DFT results

r2SCAN meta-GGA run on tetragonal Ca2Rh4Sn3Ge (space group P-4m2, #115) finished: ⟨V_Bader⟩(Ca) = 14.4 Å3, ⟨V_Bader⟩(Rh) = 23.1 Å3, ⟨V_Bader⟩(Sn) = 21.7 Å3, ⟨V_Bader⟩(Ge) = 19.1 Å3
r2SCAN meta-GGA run on rhombohedral Fe4Co8GaGe3 (space group R-3m, #166) finished: N(E_F) = 0.16 per eV per atom